Within r2SCAN+rVV10, HfSnSe4 (space group P2/m) is found to have an absorption of a small sphere in water (400 to 700 nm) of 8.8 μm²/μm³ and an absorption of a small sphere in water (700 to 1350 nm) of 2.0 μm²/μm³.
BaCa2Pt7B2 (space group R-3m, rhombohedral) was studied in r2SCAN, where its absorption of a small sphere in water (400 to 700 nm) equals 21 μm²/μm³ and its absorption of a small sphere in water (700 to 1350 nm) equals 3.9 μm²/μm³.
ZrRh4Zn2In (space group P4/mmm) was studied in r2SCAN, where its absorption of a small sphere in water (400 to 700 nm) equals 12 μm²/μm³ and its absorption of a small sphere in water (700 to 1350 nm) equals 4.6 μm²/μm³.
Sr4Pt2Al3 (space group C2/m, monoclinic) was studied in r2SCAN, where its absorption of a small sphere in water (400 to 700 nm) equals 32 μm²/μm³ and its absorption of a small sphere in water (700 to 1350 nm) equals 5.9 μm²/μm³.
ScMnFeSi2 (space group I-4m2) was studied in r2SCAN, where its absorption of a small sphere in water (400 to 700 nm) equals 17 μm²/μm³ and its absorption of a small sphere in water (700 to 1350 nm) equals 5.3 μm²/μm³.
RhPd2Sb6 (space group P-31m, trigonal) was studied in r2SCAN, where its absorption of a small sphere in water (400 to 700 nm) equals 11 μm²/μm³ and its absorption of a small sphere in water (700 to 1350 nm) equals 3.5 μm²/μm³.
Within r2SCAN, Y2Zn7In (space group P-4m2, tetragonal) is found to have an absorption of a small sphere in water (400 to 700 nm) of 18 μm²/μm³ and an absorption of a small sphere in water (700 to 1350 nm) of 5.8 μm²/μm³.
BaIr2GeAs (space group I4mm) was studied in r2SCAN, where its absorption of a small sphere in water (400 to 700 nm) equals 16 μm²/μm³ and its absorption of a small sphere in water (700 to 1350 nm) equals 5.0 μm²/μm³.
LaIr2AlB (space group Cmcm) was studied in r2SCAN, where its absorption of a small sphere in water (400 to 700 nm) equals 16 μm²/μm³ and its absorption of a small sphere in water (700 to 1350 nm) equals 6.3 μm²/μm³.
Within r2SCAN, Cu6Ga (space group R-3, rhombohedral) is found to have an absorption of a small sphere in water (400 to 700 nm) of 29 μm²/μm³ and an absorption of a small sphere in water (700 to 1350 nm) of 1.4 μm²/μm³.
MgAg3Zn3 (space group P63/m, hexagonal) was studied in r2SCAN, where its absorption of a small sphere in water (400 to 700 nm) equals 14 μm²/μm³ and its absorption of a small sphere in water (700 to 1350 nm) equals 1.7 μm²/μm³.
Within r2SCAN, Rh3Pd2 (space group R-3m, rhombohedral) is found to have an absorption of a small sphere in water (400 to 700 nm) of 7.8 μm²/μm³ and an absorption of a small sphere in water (700 to 1350 nm) of 1.5 μm²/μm³.
MgPtAl (space group P-62m, hexagonal) was studied in r2SCAN, where its absorption of a small sphere in water (400 to 700 nm) equals 17 μm²/μm³ and its absorption of a small sphere in water (700 to 1350 nm) equals 3.3 μm²/μm³.
Within r2SCAN, NaCuZrTeSe2 (space group Cmcm, orthorhombic) is found to have an absorption of a small sphere in water (400 to 700 nm) of 15 μm²/μm³ and an absorption of a small sphere in water (700 to 1350 nm) of 1.5 μm²/μm³.
Within r2SCAN, Ba2CuZn3Ga4 (space group P-4m2, tetragonal) is found to have an absorption of a small sphere in water (400 to 700 nm) of 19 μm²/μm³ and an absorption of a small sphere in water (700 to 1350 nm) of 5.5 μm²/μm³.
Within r2SCAN, Ca2FeAgN (space group P4/mmm, tetragonal) is found to have an absorption of a small sphere in water (400 to 700 nm) of 24 μm²/μm³ and an absorption of a small sphere in water (700 to 1350 nm) of 7.9 μm²/μm³.